First-principles data

r2SCAN+rVV10 predicts that monoclinic TlCdICl₂ in C2/c has a magnetic moment per formula unit of 0.00 μB.
PBEsol predicts that CsErCdTe3 in Cmcm (remark: other calculations of this phase find no net moment) has a magnetic moment per formula unit of 2.72 μB.
HISS predicts that hexagonal FeCo₅ in P6̄2m (remark: doubtful: the cell isn't fully relaxed) has a magnetic moment per formula unit of 13.43 μB.
r2SCAN+rVV10 predicts that orthorhombic BaAg₂SnTe₄ in I222 has a magnetic moment per formula unit of 0.00 μB.
r2SCAN gives monoclinic Ga₃BN₄ in Cm a magnetic moment per formula unit of 0.00 μB.
r2SCAN+rVV10 predicts that rhombohedral La₂CTe in R3̄m has a magnetic moment per formula unit of 0.00 μB.
r2SCAN gives hexagonal LiLuGe in P6̄2m a magnetic moment per formula unit of 0.00 μB.
PBEsol+SOC gives tetragonal MgMoNi₂C in P4/mmm (remark: another spin order may be lower) a magnetic moment per formula unit of 1.28 μB.
PBEsol gives orthorhombic Fe₂IrPdNi₄ in Pmmm (remark: another spin order may be lower) a magnetic moment per formula unit of 9.40 μB.
r2SCAN predicts that triclinic LaCu₃O₆ in P1̄ has a magnetic moment per formula unit of 0.00 μB.
r2SCAN gives hexagonal ScNi₄B in P6/mmm a magnetic moment per formula unit of 0.00 μB.
r2SCAN gives cubic HfTaRe₂ in Fm3̄m a magnetic moment per formula unit of 0.00 μB.